DFT results

r²SCAN+rVV10 shifted to the HSE06 gap gives C18H12CuIN6S2 in P-1 a calculated E_onset − E_g of 0.02 eV, an E_onset (direct absorption, α = 10/μm) of 4.35 eV, a direct optical absorption coefficient α at λ = 589 nm of 1.4 per μm and an ideal solar conversion efficiency of a 0.5 micron thick PV cell without phonon-assisted absorption of 17.6 %. r²SCAN+rVV10 shifted to the HSE06 gap predicts that Br7TcTl3 in No. 8 has a calculated E_onset − E_g of 0.09 eV, an E_onset (direct absorption, α = 10/μm) of 2.23 eV, a direct optical absorption coefficient α at λ = 589 nm of 0.00 per μm and an ideal solar conversion efficiency of a 0.5 micron thick PV cell without phonon-assisted absorption of 18.6 %. r²SCAN+rVV10 shifted to the HSE06 gap gives InLiSeTe in No. 24 a calculated E_onset − E_g of 0.02 eV, an E_onset (direct absorption, α = 10/μm) of 3.06 eV, a direct optical absorption coefficient α at λ = 589 nm of 0.00 per μm and an ideal solar conversion efficiency of a 0.5 micron thick PV cell without phonon-assisted absorption of 13.8 %. r²SCAN+rVV10 shifted to the HSE06 gap predicts that Cl8H2HfRb in No. 2 has a calculated E_onset − E_g of 0.12 eV, an E_onset (direct absorption, α = 10/μm) of 2.08 eV and an ideal solar conversion efficiency of a 0.5 micron thick PV cell without phonon-assisted absorption of 21.7 %. r²SCAN+U shifted to the HSE06 gap predicts that O12P3Ti2V in No. 167 has a calculated E_onset − E_g of 0.01 eV, an E_onset (direct absorption, α = 10/μm) of 0.46 eV, a direct optical absorption coefficient α at λ = 589 nm of 0.00 per μm and an ideal solar conversion efficiency of a 0.5 micron thick PV cell without phonon-assisted absorption of 4.0 %.